Q: What does r²SCAN+rVV10 with HSE06 band edges give for Fd-3m MgCu2(110) on P-4m2 AlGaAs2(100) [zincblende (110)] (remark: this method failed a lab check: a barrier's change between two metals on one substrate)?
A: The Schottky barrier Φn is 0.90 eV and the Schottky barrier Φp is 0.85 eV.

Q: What does r²SCAN shifted to the HSE06 gap give for LiNb3O8 (space group P21/c, No. 14)?
A: The zero-frequency electronic refractive index is 2.23, the high-frequency relative permittivity is 4.97, the n at 589 nm is 2.30, the Δn(λ → ∞) is 0.096, the 589 nm birefringence is 0.108 and the Abbe number is 25.

Task: estimate the GGA-PBEsol result for Be2Cu3Hf3Mn (space group P-62m, No. 189).
Answer: enthalpy of formation -0.06 eV atom⁻¹

Task: estimate the r²SCAN+rVV10 with HSE06 band edges result for rhombohedral Bi3Se4(0001) deposited on hexagonal BeO(10-10) (remark: this method failed a lab check: a barrier's change between two metals on one substrate).
Answer: Schottky barrier Φn 5.98 eV and Schottky barrier Φp 3.61 eV

Task: estimate the GGA-PBEsol result for 3R-AgInO2 (under uniaxial strain of -2% in the [11-20] direction).
Answer: E_strained − E_unstrained 2.470 meV/atom and uniaxial tensile stress (negative in compression) -2.728 GPa

Task: estimate the GGA-PBEsol result for Al3IrPd2Y3 (space group P-62m, No. 189).
Answer: volume per atom 19.2 Å3/atom

Q: What does HSE give for Cu2V3 (space group I4/mmm, No. 139)?
A: The volume per atom is 12.6 Å3/atom.

Task: estimate the r²SCAN result for O9S2Sb2 (space group P41212, No. 92).
Answer: electron DOS effective mass 7.3 m_0, effective density of states in the conduction band at 300 K 5e+20 per cm³, energy separation to the next conduction band 0.00 eV, hole effective mass mp* 2.5 m_0, valence-band density-of-states effective mass 2.4 m_0 and NV (300 K) 9.1e+19 per cm³